- monoclinic Ca₂LaNi₂ in C2/c: r2SCAN meta-GGA elastic constant (C46) -2.6 GPa
- Si₁₋ₓGeₓ (x = 0.09375)/Si₁₋ₓGeₓ (x = 0.46875) heterostructure, (001) orientation, at the in-plane lattice constant of Si₀.₇₅Ge₀.₂₅: HSE06 with spin–orbit coupling electron barrier from the first layer into the second 0.252 eV, hole barrier from the first layer into the second -0.318 eV, calculated first layer's gap 0.986 eV, calculated second layer's gap 0.920 eV
- monoclinic Na₅AgSi₂S₇ in C2/c: r2SCAN meta-GGA nearest neighbours (Si–S) 2.11 Å, nearest neighbours (Ag–S) 2.58 Å, nearest neighbours (Na–S) 2.77 Å
- Au4O3 in I41/amd: DFT (PBEsol) formation energy 0.1 eV/atom
- Pt3Bi2Te2 in C2/m: r2SCAN meta-GGA formation energy -0.3 eV/atom
- triclinic C₂₂H₁₆Cd₂N₆O₈ in P-1: r2SCAN+rVV10 shear modulus 10.6 GPa, Young's modulus 27.3 GPa, Poisson ratio 0.29, density 2.14 g/cm³, hydrostatic bulk modulus 16.7 GPa, universal anisotropy index 4.4
- monoclinic BaSnO₂ in P2₁/c: r2SCAN meta-GGA elastic constant (C46) -2.3 GPa
- monoclinic La₄AuSeS₂ in P2/m: r2SCAN+rVV10 absorption of a small sphere in water (400 to 700 nm) 28 μm²/μm³, absorption of a small sphere in water (700 to 1350 nm) 9.4 μm²/μm³
- Hf3Au in Pm-3n: r2SCAN meta-GGA states at the Fermi level per eV per atom of its element (Hf 5d) 0.87, states at the Fermi level per eV per atom of its element (Au 5d) 0.10
- orthorhombic FrLiNd₂O₄ in Cmcm: HSE06 hybrid DFT (remark: 4f levels left out) calculated band gap 4.5 eV
- rhombohedral KIn₃Cr₂O₈(OH)₆ in R-3m, n-type conduction: r2SCAN with spin–orbit coupling (remark: The electrons are so heavy that they may hop rather than move in bands, which the calculation assumes) Seebeck coefficient at 600 K (doping 1e+18 per cm³) -814 μV/K, Seebeck coefficient at 600 K (doping 1e+19 per cm³) -615 μV/K, Seebeck coefficient at 600 K (doping 1e+20 per cm³) -417 μV/K, Seebeck coefficient at 600 K (doping 1e+21 per cm³) -217 μV/K
- monoclinic CaMg₃Ta₂N₆ in C2/m: r2SCAN meta-GGA density 6.86 g/cm³
- orthorhombic K₂AuAgO₄ in Amm2, (010) facet, 4.3 Å film: HSEsol surface ionization energy 4.7 eV
- orthorhombic Sc₆CoRh₅ in Cmmm: r2SCAN meta-GGA log moment slope with log volume 2.04, hydrostatic bulk modulus 141 GPa
- orthorhombic Al₉Sb₅Te₆ in Pmm2: r2SCAN+rVV10 formation energy -0.3 eV/atom
- hexagonal VSi₂N₄ in P6₃/mmc, j: 0.2, double counting: fixed, bands: r2scan, kelvin: 600: r2SCAN+DMFT at 600 K with J = 0.2 eV and a fixed double counting magnetic ions' share of the states at the poorer edge of the gap by DMFT, taken as 0 if there is no gap or a wide band sets it 0.00 %